DFT results

(H$_{3}$O)Fe$_{2}$O(AsF$_{6}$)$_{4}$F [No. 26] by derived from the RPA on the spins' coupling (on r2SCAN+U's orbitals) => RPA stabilisation of the most favourable antiparallel state with respect to the ferromagnet 208 meV per magnetic atom
K2NaMnF6 [I4/mmm] by derived from the RPA on the spins' coupling (on r2SCAN+U's orbitals) => RPA stabilisation of the most favourable antiparallel state with respect to the ferromagnet 1.7 meV per magnetic atom